{"compound": "RbPbPrBr6", "space_group": "P-31c", "method": "r2SCAN+rVV10", "energy separation ΔE to the next valence band [eV]": 0.00}
{"compound": "Sr4BiTe2Br", "space_group": "I4/mmm", "method": "r2SCAN+rVV10", "energy separation ΔE to the next valence band [eV]": 0.00}
{"compound": "Sr2GaNbO6", "space_group": "No. 225", "method": "r2SCAN", "energy separation ΔE to the next valence band [eV]": 0.00}
{"compound": "Kurrol's salt (NaPO3)", "space_group": "No. 14", "method": "r2SCAN", "energy separation ΔE to the next valence band [eV]": 0.00}
{"compound": "La(SO4)Br", "space_group": "No. 12", "method": "r2SCAN", "energy separation ΔE to the next valence band [eV]": 0.67}
{"compound": "ZnNi3O7", "space_group": "No. 148", "method": "r2SCAN+U", "energy separation ΔE to the next valence band [eV]": 0.00}
{"compound": "Ba2SmBiO6", "space_group": "No. 148", "method": "r2SCAN", "energy separation ΔE to the next valence band [eV]": 0.03}
{"compound": "Tb3CuGeSe7", "space_group": "P63", "method": "r2SCAN", "energy separation ΔE to the next valence band [eV]": 0.00}
{"compound": "K2LaAcO4", "space_group": "P2/m", "method": "r2SCAN", "energy separation ΔE to the next valence band [eV]": 0.01}
{"compound": "C15H11ClO", "space_group": "No. 2", "method": "r2SCAN+rVV10", "energy separation ΔE to the next valence band [eV]": 0.10}
{"compound": "Na4HfO4", "space_group": "No. 2", "method": "r2SCAN", "energy separation ΔE to the next valence band [eV]": 0.00}
{"compound": "MgHfO3", "space_group": "No. 161", "method": "r2SCAN", "energy separation ΔE to the next valence band [eV]": 0.00}